Simulation summary

Ni2CuSe6 (space group C2/m), -1% uniaxial strain along [010]
functional: DFT (r2SCAN)
remark: doubtful: it relaxed to a cell whose proportions differ from the given one's by over 8%
density of states N(E) averaged over approximately E_F ± 0.2 eV: 0.426 states/eV per atom
strain energy: 0.706 meV per atom
σ_uniaxial (tensile > 0): -1.211 GPa

monoclinic Hg2ORb4(010) slab (space group C2/m), 10.6-Å-thick slab
functional: hybrid DFT (HSE06)
density of states N(E) averaged over approximately E_F ± 0.2 eV: 0.459 states/eV per atom

Ru3Ni2Cu (space group P4mm)
functional: WC
density of states N(E) averaged over approximately E_F ± 0.2 eV: 1.247 states/eV per atom

cubic CaCd2La (space group Fm-3m), fixed CaLaRh2 cell
functional: HSE12s+SOC
density of states N(E) averaged over approximately E_F ± 0.2 eV: 0.508 states/eV per atom
average Fermi velocity: 6.048 10⁵ m/s

cubic HfOY3 (space group Pm-3m)
functional: PBEsol+SOC
density of states N(E) averaged over approximately E_F ± 0.2 eV: 1.185 states/eV per atom

FeB-type manganese monoboride (space group Pnma), (100) biaxial strain, ε = -1%
functional: r2SCAN+rVV10
density of states N(E) averaged over approximately E_F ± 0.2 eV: 0.217 states/eV per atom
spin polarisation in the vicinity of the Fermi level: -18.67 %
maximum spin magnetic moment on a single atom: 2.217 Bohr magnetons

FeCo3 (space group Pm-3m), on the lattice of TiCo3
functional: DFT (r2SCAN)
density of states N(E) averaged over approximately E_F ± 0.2 eV: 0.619 states/eV per atom
average Fermi velocity: 4.560 10⁵ m/s
spin polarisation in the vicinity of the Fermi level: -56.74 %
maximum spin magnetic moment on a single atom: 2.928 Bohr magnetons

orthorhombic CoMoTiW (space group Imm2)
functional: DFT (PBEsol)
density of states N(E) averaged over approximately E_F ± 0.2 eV: 1.039 states/eV per atom
average Fermi velocity: 3.138 10⁵ m/s
spin polarisation in the vicinity of the Fermi level: 5.53 %
G_H: 75.92 GPa
VRH Young's modulus: 204.1 GPa
maximum spin magnetic moment on a single atom: 0.870 Bohr magnetons

KHg4Bi3 (space group P4/mmm), -4.5% biaxial strain in the (001) plane, other dimensions held
functional: OFR2
remark: doubtful
density of states N(E) averaged over approximately E_F ± 0.2 eV: 0.387 states/eV per atom

tetragonal CuGaMg4 (space group I422), 4 GPa
functional: WC
density of states N(E) averaged over approximately E_F ± 0.2 eV: 0.355 states/eV per atom

tetragonal Nb6TaZn (space group I4/mmm)
functional: DFT (LDA)
density of states N(E) averaged over approximately E_F ± 0.2 eV: 1.229 states/eV per atom

tetragonal Co3MnNi2Pt2 (space group P-4m2), 8 GPa
functional: MS-B86bl
density of states N(E) averaged over approximately E_F ± 0.2 eV: 0.527 states/eV per atom
spin polarisation in the vicinity of the Fermi level: -32.14 %
maximum spin magnetic moment on a single atom: 3.587 Bohr magnetons

tetragonal AgAl3Y4(110) slab (space group P4/mmm), 10.0-Å-thick slab
functional: DFT (PBEsol)
density of states N(E) averaged over approximately E_F ± 0.2 eV: 0.708 states/eV per atom

HfRh (space group Pmma)
functional: WC
density of states N(E) averaged over approximately E_F ± 0.2 eV: 0.797 states/eV per atom
average Fermi velocity: 4.808 10⁵ m/s

hexagonal Ag3LaPd2 (space group P6/mmm)
functional: DFT (r2SCAN)
density of states N(E) averaged over approximately E_F ± 0.2 eV: 0.302 states/eV per atom
directionally averaged bare plasma frequency: 3.797 eV
unscreened plasma energy in the basal plane: 3.218 eV
free-carrier plasma energy in the c direction: 4.748 eV
directionally averaged resistivity–mean free path product: 23.75 10⁻¹⁶ Ω m²
resistivity–mean free path product in the basal plane: 30.23 10⁻¹⁶ Ω m²

ordered Sn0.5Ge0.5Te, 2D form, bilayer, 180° twist, Sn on top of Ge
functional: vdW-DF2
density of states N(E) averaged over approximately E_F ± 0.2 eV: 0.217 states/eV per atom

tetragonal Cd4HfIr5 (space group P4/mmm)
functional: DFT (r2SCAN)
density of states N(E) averaged over approximately E_F ± 0.2 eV: 0.490 states/eV per atom

Zr3MoC4 (space group I4/mmm)
functional: r2SCAN+SOC
density of states N(E) averaged over approximately E_F ± 0.2 eV: 0.349 states/eV per atom

monoclinic N2PbSiZr4 (space group P2/m)
functional: rev-vdW-DF2
density of states N(E) averaged over approximately E_F ± 0.2 eV: 0.435 states/eV per atom

monoclinic tungsten oxytribromide (WOBr3) (space group C2/m), uniaxial [100] strain of +1%
functional: OFR2
density of states N(E) averaged over approximately E_F ± 0.2 eV: 0.937 states/eV per atom

cubic Co2FeGa (space group Fm-3m), (001) biaxial strain, ε = +0.8%
functional: hybrid DFT (HSE06)
density of states N(E) averaged over approximately E_F ± 0.2 eV: 0.543 states/eV per atom
spin polarisation in the vicinity of the Fermi level: -54.95 %
maximum spin magnetic moment on a single atom: 3.259 Bohr magnetons
strain energy: -0.371 meV per atom
mean in-plane stress (negative in compression): 1.922 GPa

rhombohedral C3TiV5 (space group R3)
functional: r2SCAN+SOC
density of states N(E) averaged over approximately E_F ± 0.2 eV: 0.678 states/eV per atom

orthorhombic AgInZr2 (space group Cmmm)
functional: hybrid DFT (HSE06)
density of states N(E) averaged over approximately E_F ± 0.2 eV: 0.691 states/eV per atom
average Fermi velocity: 4.883 10⁵ m/s

orthorhombic CaSn2Y (space group Amm2)
functional: DFT (LDA)
density of states N(E) averaged over approximately E_F ± 0.2 eV: 0.650 states/eV per atom
average Fermi velocity: 3.744 10⁵ m/s

rhombohedral CdCu2Sc4Zn (space group R-3m), (0001) biaxial strain, ε = -1.5%
functional: DFT (PBEsol)
density of states N(E) averaged over approximately E_F ± 0.2 eV: 0.882 states/eV per atom
strain energy: 4.724 meV per atom
mean in-plane stress (negative in compression): -2.845 GPa

BaNi2Si (space group R-3m)
functional: r2SCAN+rVV10
density of states N(E) averaged over approximately E_F ± 0.2 eV: 0.680 states/eV per atom
average Fermi velocity: 4.319 10⁵ m/s

monoclinic Ga7Ti3 (space group C2/m)
functional: DFT (LDA)
density of states N(E) averaged over approximately E_F ± 0.2 eV: 0.451 states/eV per atom

tetragonal AlCFeSc2 (space group P4/mmm), 6 GPa
functional: MVS
density of states N(E) averaged over approximately E_F ± 0.2 eV: 0.479 states/eV per atom

hexagonal InZr5 (space group P-62m)
functional: DFT (r2SCAN)
density of states N(E) averaged over approximately E_F ± 0.2 eV: 0.764 states/eV per atom
directionally averaged bare plasma frequency: 2.509 eV
unscreened plasma energy in the basal plane: 2.344 eV
free-carrier plasma energy in the c direction: 2.809 eV
directionally averaged resistivity–mean free path product: 22.41 10⁻¹⁶ Ω m²
resistivity–mean free path product in the basal plane: 24.51 10⁻¹⁶ Ω m²

tetragonal MoNi4 (space group I4/m)
functional: r2SCAN+rVV10
density of states N(E) averaged over approximately E_F ± 0.2 eV: 0.975 states/eV per atom

orthorhombic HfOTi2 (space group Cmmm)
functional: DFT (r2SCAN)
density of states N(E) averaged over approximately E_F ± 0.2 eV: 0.463 states/eV per atom
average Fermi velocity: 3.709 10⁵ m/s

cubic Ba2FeO6Pb (space group Fm-3m)
functional: hybrid DFT (HSE06)
remark: not the ground state
density of states N(E) averaged over approximately E_F ± 0.2 eV: 0.090 states/eV per atom
spin polarisation in the vicinity of the Fermi level: 95.20 %
maximum spin magnetic moment on a single atom: 3.509 Bohr magnetons